Computed values

Ba2Ca2As2O [I4/mmm], neutral Ca-on-Ba antisite, 35-atom cell, from the pure elements / SevenNet-l3i5+D3(BJ) (machine-learned potential) / formation energy: 0.12 eV
NiRhTaO6 [P42nm] / r²SCAN+U / rms displacement at 298 K (Ni, c): 0.058 Å / rms displacement at 298 K (Ni, perpendicular to c): 0.065 Å / rms displacement at 298 K (Rh, c): 0.053 Å / rms displacement at 298 K (Rh, perpendicular to c): 0.059 Å / rms displacement at 298 K (Ta, c): 0.077 Å / rms displacement at 298 K (Ta, perpendicular to c): 0.067 Å
ScInN2 [Cmmm], 1 + 1 superlattice / SCAN / median energy of the optical transitions: 6.014 eV
MgZnAsI [P-3m1], temperature: 900, carriers: electrons, doping: 19 / r²SCAN's bands with HSE06's correction to the gap (with spin-orbit coupling) / calculated band gap with spin-orbit coupling: 1.46 eV